We ran PBE+D3 on orthorhombic HgZn$_{2}$Se$_{3}$ (Immm, #71) and found that its cell volume V is 247.4 Å³, its number of formula units Z is 2 and its volume per atom is 20.62 Å³.